Cs2TiTe2Se (P-1) / r2SCAN+rVV10 / avg. Bader charge (Cs): 0.79 e / avg. Bader charge (Ti): 1.57 e / avg. Bader charge (Te): -1.03 e / avg. Bader charge (Se): -1.08 e
Li₂HgP₄O₁₂ (P2₁/c, No. 14) / r2SCAN / avg. Bader charge (Li): 0.92 e / avg. Bader charge (Hg): 1.29 e / avg. Bader charge (P): 3.87 e / avg. Bader charge (O): -1.55 e
LaYPt4In2 (P-6m2) / r2SCAN / avg. Bader charge (La): 1.62 e / avg. Bader charge (Y): 1.83 e / avg. Bader charge (Pt): -1.17 e / avg. Bader charge (In): 0.61 e
Y₂MgCu₂ (Immm, No. 71) / r2SCAN / avg. Bader charge (Y): 1.45 e / avg. Bader charge (Mg): 1.08 e / avg. Bader charge (Cu): -1.99 e
antifluorite magnesium germanide (Fm3̄m, No. 225) / r2SCAN / avg. Bader charge (Mg): 1.55 e / avg. Bader charge (Ge): -3.10 e
Sr2InSnSe5 (Cmc21) / r2SCAN+rVV10 / avg. Bader charge (Sr): 1.53 e / avg. Bader charge (In): 1.10 e / avg. Bader charge (Sn): 1.07 e / avg. Bader charge (Se): -1.05 e
LaBe3P3 (Pnma) / r2SCAN / avg. Bader charge (La): 1.71 e / avg. Bader charge (Be): 1.60 e / avg. Bader charge (P): -2.17 e
Pt₈In₂Bi (P4/mmm, No. 123) / r2SCAN / avg. Bader charge (Pt): -0.39 e / avg. Bader charge (In): 1.17 e / avg. Bader charge (Bi): 0.79 e
Na₂CrSbTe₄ (P2/m, No. 10) / r2SCAN+rVV10 / avg. Bader charge (Na): 0.84 e / avg. Bader charge (Cr): 1.08 e / avg. Bader charge (Sb): 0.71 e / avg. Bader charge (Te): -0.87 e
Ta₂FeCo₃ (R3̄m, No. 166) / r2SCAN / avg. Bader charge (Ta): 0.86 e / avg. Bader charge (Fe): -0.15 e / avg. Bader charge (Co): -0.52 e
Ba₄GeI₄ (C2/m, No. 12) / r2SCAN+rVV10 / avg. Bader charge (Ba): 1.34 e / avg. Bader charge (Ge): -2.16 e / avg. Bader charge (I): -0.80 e
SrScPt₂Al (I4̄m2, No. 119) / r2SCAN / avg. Bader charge (Sr): 1.39 e / avg. Bader charge (Sc): 1.57 e / avg. Bader charge (Pt): -2.25 e / avg. Bader charge (Al): 1.55 e
ScZr₂ZnN (P4/mmm, No. 123) / r2SCAN / avg. Bader charge (Sc): 1.44 e / avg. Bader charge (Zr): 1.21 e / avg. Bader charge (Zn): -1.76 e / avg. Bader charge (N): -2.12 e
V₃PtBe₈ (P3m1, No. 156) / r2SCAN / avg. Bader charge (V): 0.61 e / avg. Bader charge (Pt): -3.28 e
Sb₂Po₂S (R3̄m, No. 166) / r2SCAN+rVV10 / avg. Bader charge (Sb): 0.68 e / avg. Bader charge (Po): -0.24 e / avg. Bader charge (S): -0.89 e
ordered Hf₀.₂₅Zr₀.₇₅Nb₂ (R3m, No. 160) / r2SCAN / avg. Bader charge (Hf): 1.04 e / avg. Bader charge (Zr): 1.13 e / avg. Bader charge (Nb): -0.55 e
GaIrSe3 (Pnma) / r2SCAN / avg. Bader charge (Ga): 1.03 e / avg. Bader charge (Ir): 0.29 e / avg. Bader charge (Se): -0.44 e
Ba₃CaLa₂Cu₆O₁₃ (Cm, No. 8) / r2SCAN+U / avg. Bader charge (Ba): 1.55 e / avg. Bader charge (Ca): 1.59 e / avg. Bader charge (La): 2.12 e / avg. Bader charge (Cu): 1.02 e / avg. Bader charge (O): -1.28 e
bøgvadite (Na₂Ba₂SrAl₄F₂₀) / r2SCAN / avg. Bader charge (Na): 0.91 e / avg. Bader charge (Ba): 1.77 e / avg. Bader charge (Sr): 1.77 e / avg. Bader charge (Al): 2.64 e / avg. Bader charge (F): -0.88 e
Cs₃Rb₃MnCl₈ (R3̄m, No. 166) / r2SCAN+U+rVV10 / avg. Bader charge (Cs): 0.86 e / avg. Bader charge (Rb): 0.86 e / avg. Bader charge (Mn): 1.47 e / avg. Bader charge (Cl): -0.83 e
BaEuMgSb₂ (Cmc2₁, No. 36) / r2SCAN+rVV10 / avg. Bader charge (Ba): 1.33 e / avg. Bader charge (Eu): 1.25 e / avg. Bader charge (Mg): 1.50 e / avg. Bader charge (Sb): -2.04 e
LaNi₄Au (F4̄3m, No. 216) / r2SCAN / avg. Bader charge (La): 1.40 e / avg. Bader charge (Ni): -0.19 e / avg. Bader charge (Au): -0.63 e
GdFe₂B₂ (I4/mmm, No. 139) / r2SCAN / avg. Bader charge (Gd): 1.58 e / avg. Bader charge (Fe): 0.17 e / avg. Bader charge (B): -0.96 e
C₃H₁₃CaO₁₁P (P2₁, No. 4) / r2SCAN+rVV10 / avg. Bader charge (Ca): 1.69 e / avg. Bader charge (H): 0.50 e / avg. Bader charge (C): 0.91 e / avg. Bader charge (P): 3.86 e / avg. Bader charge (O): -1.35 e
La₂Ni₅Zn₅ (Pmmm, No. 47) / r2SCAN / avg. Bader charge (La): 1.45 e / avg. Bader charge (Ni): -0.45 e / avg. Bader charge (Zn): -0.13 e
Ti₃RhN (Cmcm, No. 63) / r2SCAN / avg. Bader charge (Ti): 1.34 e / avg. Bader charge (Rh): -2.11 e / avg. Bader charge (N): -1.90 e
CaCuSn (P6̄m2, No. 187) / r2SCAN / avg. Bader charge (Ca): 1.38 e / avg. Bader charge (Cu): -0.51 e / avg. Bader charge (Sn): -0.87 e
Ba4PdPt3 (Pmm2) / r2SCAN / avg. Bader charge (Ba): 1.21 e / avg. Bader charge (Pd): -1.00 e / avg. Bader charge (Pt): -1.28 e
Li4P2S6 (P-3m1) / r2SCAN / avg. Bader charge (Li): 0.90 e / avg. Bader charge (P): 1.33 e / avg. Bader charge (S): -1.04 e
CdFe(SO4)2 (C2/m) / r2SCAN+U / avg. Bader charge (Cd): 1.49 e / avg. Bader charge (Fe): 1.59 e / avg. Bader charge (S): 4.09 e / avg. Bader charge (O): -1.41 e
C₆H₉N₁₅O₄ (P1̄, No. 2) / r2SCAN+rVV10 / avg. Bader charge (C): 1.24 e / avg. Bader charge (H): 0.50 e / avg. Bader charge (O): -0.51 e / avg. Bader charge (N): -0.66 e
LaCu3Zn2 (Cmmm) / r2SCAN / avg. Bader charge (La): 1.42 e / avg. Bader charge (Cu): -0.37 e / avg. Bader charge (Zn): -0.16 e